Simulation summary

[r2SCAN+rVV10] Sb2OSeS in #12: highest mode slope = 5.9 cm-1/GPa, highest mode Gruneisen parameter = 0.26, least Gruneisen parameter of modes from 50 cm-1 = -0.3, bulk modulus = 27 GPa
[r2SCAN shifted to the HSE06 gap with spin–orbit coupling] MgPoO3 in #62: refractive index at 589 nm (along a) = 2.37, refractive index at 589 nm (along b) = 2.51, refractive index at 589 nm (along c) = 2.48
[r²SCAN] MgCo3In2 in #123: states at the Fermi level per eV per atom of its element (Co 3d) = 0.54, states at the Fermi level per eV per atom of its element (In 5s) = 0.013, states at the Fermi level per eV per atom of its element (In 5p) = 0.15
[r²SCAN] CoRh6Zn in #12: plasma frequency = 2.94 eV, rms Fermi velocity = 2.32 ×10⁵ m/s, resistivity times mean free path = 14.6 ×10⁻¹⁶ Ω m², lowest plasma frequency = 2.52 eV, highest plasma frequency = 3.19 eV, resistivity times mean free path along best axis = 12.5 ×10⁻¹⁶ Ω m²